Computed values

1. InAlAsSb (Pm): RPBE unit cell volume 243.3 Å³, number of formula units Z 2
2. SbTaN$_{2}$O (Fmmm): GGA-PBEsol unit cell volume (Z = 8) 514.5 Å³, volume per atom 12.86 Å³
3. HfPt3S3Se5 (Pm): rVV10 cell volume 267.4 Å³, number of formula units Z 1
4. La$_{2}$ScAlO$_{6}$ (P$\bar{6}$m2): GGA-PBEsol conventional cell volume 140.8 Å³, number of formula units Z 1
5. Ga$_{5}$PSb$_{4}$ (Imm2): PBEsol+D3 unit cell volume 534.3 Å³, number of formula units Z 2
6. Cu$_{4}$Al (P2$_{1}$3): r²SCAN cell volume 243.8 Å³, number of atoms in the cell 20, volume per atom 12.19 Å³
7. NbZnIn$_{2}$ (P4/mmm): HSE volume of the conventional unit cell 75.34 Å³, number of atoms in the cell 4
8. La$_{2}$Cu$_{2}$Ga (Cmmm): r²SCAN unit cell volume (10 atoms) 226.1 Å³
9. SrLi2Pd (Cmcm): HSE conventional cell volume (16 atoms) 384.4 Å³
10. Y4Ni2InSi4 (C2/m): r²SCAN unit cell volume (22 atoms) 419.3 Å³
11. MgHgZn$_{2}$S$_{4}$ (I$\bar{4}$2m): r2SCAN+rVV10 unit-cell volume (16 atoms) 344.0 Å³
12. NaYTe$_{4}$O$_{10}$ (P4$_{2}$/nbc): HSE unit cell volume 1093 Å³, number of atoms in the cell 64
13. Th$_{3}$OsSe$_{2}$ (C2/m): r²SCAN unit cell volume 662.6 Å³, number of atoms in the cell 24, volume per atom 27.61 Å³
14. HfIn2SiTe (P4/nmm): r2SCAN+rVV10 unit-cell volume (10 atoms) 230.4 Å³
15. Sc$_{3}$PS$_{2}$ (C2/c): r²SCAN unit cell volume (Z = 4) 436.0 Å³
16. SnPtS$_{4}$ (C2/m): PBE+D3(BJ) volume of the unit cell 500.3 Å³, number of atoms in the cell 24
17. 15R-ZnS: DFT-LDA cell volume (hexagonal axes) 561.2 Å³, number of atoms in the cell 30
18. BaYbTe$_{2}$ (R$\bar{3}$m): GGA-PBE volume of the conventional unit cell (hexagonal axes, 12 atoms) 446.9 Å³, volume per atom 37.24 Å³
19. B2 HfRu (Pm$\bar{3}$m): PW91 unit cell volume (Z = 1) 34.14 Å³
20. KClO$_{4}$·H$_{2}$O (P1): r2SCAN+rVV10 cell volume (Z = 1) 110.4 Å³
21. BaSrCu2P2 (P-3m1): r2SCAN+D4+SOC unit-cell volume (6 atoms) 130.4 Å³, volume per atom 21.73 Å³
22. RbY2AgS4 (P-6m2): DFT-LDA unit cell volume 181.9 Å³, number of atoms in the cell 8
23. YNi$_{2}$Si$_{2}$ (I4/mmm): PET-OMAD-S (machine-learned potential) unit cell volume 145.7 Å³, number of atoms in the cell 10
24. TmPtScO$_{5}$ (P$\bar{1}$): r²SCAN volume of the unit cell (Z = 4) 375.7 Å³